[PET-OMAD-S (machine-learned potential)] η-Ta2N3: volume of the unit cell = 196.1 Å³, number of formula units Z = 4
[MACE-MPA-0 (machine-learned potential)] Mg2AgAuS4 in Cmmm: volume of the unit cell = 334.4 Å³, number of atoms in the cell = 16, volume per atom = 20.90 Å³
[PET-OMat-S (machine-learned potential)] Y2InGaSe6 in P-6m2: volume of the unit cell (10 atoms) = 282.1 Å³
[LDA] AgAl5 in P-62m: volume of the unit cell (6 atoms) = 96.82 Å³, volume per atom = 16.14 Å³
[r²SCAN+D3(BJ)] MgY3O in Pmmm: volume of the unit cell (5 atoms) = 114.6 Å³, volume per atom = 22.91 Å³
[r2SCAN] Tb2Ni2Al in Immm: volume of the unit cell = 186.1 Å³, number of atoms in the cell = 10
[r2SCAN] Al2SnO5 in Pnnm: volume of the unit cell (Z = 4) = 400.2 Å³, volume per atom = 12.51 Å³
[HSE06] Ba2IrNbO6 in P63/mmc: volume of the unit cell = 548.0 Å³, number of atoms in the cell = 40, volume per atom = 13.70 Å³
[r2SCAN] SrCa2MgF8 in P2/m: volume of the unit cell = 159.5 Å³, number of formula units Z = 1
[LDA] Pd2InF8 in C2/m: volume of the unit cell (22 atoms) = 272.9 Å³, volume per atom = 12.40 Å³
[HSE06] Ge2Si in P-3m1: volume of the unit cell = 131.5 Å³, number of formula units Z = 2, volume per atom = 21.92 Å³
[HSE06] Cu3Au2Sn in C2/m: volume of the unit cell = 189.1 Å³, number of atoms in the cell = 12, volume per atom = 15.76 Å³